Q: What does r2SCAN+rVV10 give for Nb2SSeTe2 (P3m1, no. 156)?
A: The density of states within about 0.4 eV of the Fermi energy is 0.729 states/eV per atom.

Task: estimate the DFT (PBEsol) result for Sn2C9Si (P3m1, no. 156).
Answer: density of states within about 0.4 eV of the Fermi energy 0.253 states/eV per atom

Q: What does HISS give for Zr4NiSn (P4/mcc, no. 124)?
A: The density of states within about 0.4 eV of the Fermi energy is 0.757 states/eV per atom.

Task: estimate the DFT (PBEsol) result for IrGa4Al (I4/mcm, no. 140).
Answer: density of states within about 0.4 eV of the Fermi energy 0.372 states/eV per atom, G_VRH 33.37 GPa, Hill-averaged Young's modulus 90.95 GPa, C11 163.1 GPa, C12 59.88 GPa and C13 84.43 GPa

Q: What does HSEsol give for Nb12CuPb3 (Fm-3)?
A: The density of states within about 0.4 eV of the Fermi energy is 1.041 states/eV per atom.

Task: estimate the r2SCAN+SOC result for a neutral In-on-Ba antisite (18-fold site) in Ba3In5 (P63/mmc) (32-atom cell).
Answer: density of states within about 0.4 eV of the Fermi energy 0.512 states/eV per atom

Task: estimate the r2SCAN meta-GGA result for U2Cu4Sb5 (I4/mmm, no. 139).
Answer: density of states within about 0.4 eV of the Fermi energy 0.665 states/eV per atom, degree of spin polarisation around EF 56.07 % and maximum site-projected spin moment 2.395 μ_B

Q: What does DFT (PBEsol) give for Mn4Co8PbSb3 (Pm-3m, no. 221)?
A: The density of states within about 0.4 eV of the Fermi energy is 0.586 states/eV per atom, the degree of spin polarisation around EF is -17.02 %, the maximum site-projected spin moment is 3.398 μ_B and the MnCo2Pb–MnCo2Sb mixing energy (Fm-3m endmembers as reference) is -12.42 meV atom⁻¹.

Q: What does DFT (PBEsol) give for CrMn2Pt (P4/mmm, no. 123) (remark: doubtful)?
A: The density of states within about 0.4 eV of the Fermi energy is 0.944 states/eV per atom, the degree of spin polarisation around EF is -28.77 %, the G_VRH is 137.3 GPa, the Hill-averaged Young's modulus is 328.0 GPa, the C11 is 284.4 GPa and the C12 is 114.1 GPa.

Q: What does HSE06 hybrid DFT give for P substituting for S in a sheet of NbS2 (1 in 24)?
A: The density of states within about 0.4 eV of the Fermi energy is 0.208 states/eV per atom.

Task: estimate the DFT (PBEsol) result for In5N2As3 (Cm, no. 8).
Answer: density of states within about 0.4 eV of the Fermi energy 0.067 states/eV per atom

Q: What does DFT (PBEsol) give for a Mn-on-Cr substitution (MnCr) in cubic Laves phase TaCr2 (1/16 substitution)?
A: The density of states within about 0.4 eV of the Fermi energy is 1.111 states/eV per atom.

Q: What does r2SCAN+rVV10+SOC give for neutral interstitial C (C_i) in Ta5BGe3 (P63/mcm, no. 193) (36-atom supercell)?
A: The density of states within about 0.4 eV of the Fermi energy is 0.387 states/eV per atom.

Q: What does optPBE-vdW give for a Cl-on-Te substitution (ClTe) in 1T-silicon ditelluride (P-3m1, no. 164) (1/18 substitution)?
A: The density of states within about 0.4 eV of the Fermi energy is 0.446 states/eV per atom.

Task: estimate the r2SCAN meta-GGA result for a Ge-on-Ga substitution (GeGa) in rock salt gallium(II) telluride (1/27 substitution) (remark: doubtful).
Answer: density of states within about 0.4 eV of the Fermi energy 0.457 states/eV per atom

Q: What does r2SCAN meta-GGA give for a neutral native Sn interstitial (Sn_i) in CuSnSb (P3m1, no. 156) (27-atom supercell)?
A: The density of states within about 0.4 eV of the Fermi energy is 0.424 states/eV per atom.